Simulation summary

crystal	symmetry	expt.	functional	result
MoCs2O4	Fd-3m	MoCs2O4 (orthorhombic, Pnma): density = 4.36 g/cm³ (ceramic, 298 K, theoretical density from X-ray lattice parameters, powder XRD)	r2SCAN meta-GGA	calculated density 4.49 g/cm^3; energy relative to competing phases 91 meV/atom; energy of cohesion 4.82 eV atom⁻¹
WNiY2O7	Imma	-	r2SCAN meta-GGA	calculated density 6.67 g/cm^3; energy relative to competing phases 131 meV/atom; energy of cohesion 6.50 eV atom⁻¹
Ga8Mg7Y6O28	P-1	-	r2SCAN meta-GGA	calculated density 4.83 g/cm^3; energy relative to competing phases 51 meV/atom; energy of cohesion 5.71 eV atom⁻¹
Ru3LaSi2	Cccm	-	r2SCAN meta-GGA	calculated density 8.35 g/cm^3; energy relative to competing phases 99 meV/atom; energy of cohesion 6.05 eV atom⁻¹; D(EF) 0.62 per eV per atom
W2AgTlO8	P2	-	r2SCAN meta-GGA	calculated density 8.67 g/cm^3; energy relative to competing phases -5 meV/atom; energy of cohesion 5.37 eV atom⁻¹
CsEuNb2O7	Pmm2	-	r2SCAN meta-GGA	calculated density 5.65 g/cm^3; energy relative to competing phases 52 meV/atom; energy of cohesion 6.15 eV atom⁻¹; D(EF) 0.12 per eV per atom
Be2NaKN2	Aea2	-	r2SCAN meta-GGA	calculated density 2.27 g/cm^3; energy relative to competing phases 40 meV/atom; energy of cohesion 3.87 eV atom⁻¹
wolframite-type NbScO4	-	-	r2SCAN meta-GGA	calculated density 4.80 g/cm^3; energy relative to competing phases -54 meV/atom; energy of cohesion 7.00 eV atom⁻¹